DFT results

Calculations on the AlZr4N3(10-12) surface (P63/mmc) with r2SCAN yield a work function of 3.05 eV.
Calculations on Ta8Co2SiGe (P422) with r2SCAN yield a volume of 15.9 Å³ per atom.
With PBEsol, we obtain for SrSc2TiO6 (P-3m1) a density of 4.174 g/cm³, a mean distance to the nearest neighbour of 2.052 Å, a lattice constant a of 3.548 Å, a lattice constant c of 11.73 Å and a mean distance from the Ti site to its 8 nearest neighbours of 2.127 Å.
Calculations on Y6P5Te (C2/m) with r2SCAN yield a states at the Fermi level per eV per atom of its element (Y 4d) of 0.27, a states at the Fermi level per eV per atom of its element (P 3p) of 0.050, a states at the Fermi level per eV per atom of its element (Te 5s) of 0.001 and a states at the Fermi level per eV per atom of its element (Te 5p) of 0.049.
With r2SCAN+U shifted to the HSE06 gap, we obtain for SnVSbO6 (P-31c) a calculated onset above band gap of 0.89 eV, an onset of direct absorption at 10 per μm of 4.09 eV, a direct absorption at 589 nm of 0.074 per μm and an efficiency of an ideal solar cell 0.5 μm thick by direct absorption of 7.1 %.
With HSE06+SOC, we obtain for p-type transport in Mg2CdO3 (P-3m1) a Seebeck coefficient at 600 K (doping 1e+18 per cm³) of 857 μV/K, a Seebeck coefficient at 600 K (doping 1e+19 per cm³) of 659 μV/K, a Seebeck coefficient at 600 K (doping 1e+20 per cm³) of 461 μV/K and a Seebeck coefficient at 600 K (doping 1e+21 per cm³) of 264 μV/K.
Calculations on α-calcium zinc phosphate (at 600 K) with r2SCAN yield a lattice thermal conductivity (a) of 1.5 W/(m K), a lattice thermal conductivity (b) of 1.2 W/(m K) and a lattice thermal conductivity (c) of 1.3 W/(m K).
Calculations on Pt2Cl5F3 (Cm) with evGW@r2SCAN yield a calculated band gap of 3.03 eV.
Calculations on FeCoNiZn (F-43m) with r2SCAN yield a volume of 11.5 Å³ per atom.
Calculations on AgTi2Te4 (P-1) with r2SCAN+rVV10 yield an electrons per atom (filled shells, Te 5p) of 4.5 and a band centre from the Fermi level (filled shells, Te 5p) of -3.02 eV.
With HSE06, we obtain for holes in TmAl3(BO3)4 (R32) (remark: The holes are so heavy that they may hop rather than move in bands, which the calculation assumes) a Seebeck coefficient at 600 K (doping 1e+18 per cm³) of 933 μV/K, a Seebeck coefficient at 600 K (doping 1e+19 per cm³) of 736 μV/K, a Seebeck coefficient at 600 K (doping 1e+20 per cm³) of 537 μV/K and a Seebeck coefficient at 600 K (doping 1e+21 per cm³) of 342 μV/K.
Calculations on Rb3Ag2Cl5 (Immm) with r2SCAN+rVV10 yield a mean Bader basin volume (Rb) of 26.4 Å³, a mean Bader basin volume (Ag) of 21.5 Å³ and a mean Bader basin volume (Cl) of 29.7 Å³.